Ca2NiRh3Sb4 [P-4m2] by DFT (r2SCAN) -> hyperbolic bandwidth 0.00 eV, mean ε2 over 800–2500 nm (interband only, no Drude term) 32